Calculated properties

With r²SCAN, we obtain for TaSrNa5P4 (space group Cc) a volume of 25.0 Å³ per atom.
With r2SCAN+rVV10, we obtain for Cr3Bi2O12 (space group C2/c) a volume of 13.1 Å³ per atom.
With PBEsol, we obtain for AlB3P2As2 (space group P3m1) (+2% biaxial strain in the (0001) plane) a volume of 14.8 Å³ per atom.
Calculations on Ga5Ag7Y (space group Imm2) with r²SCAN yield a volume of 17.5 Å³ per atom.